| crystal | symmetry | system | method | surface energy γ [J m⁻²] |
|---|---|---|---|---|
| Sn₄S₅ | I4/m | (211) slab | r2SCAN+rVV10 | 0.30 |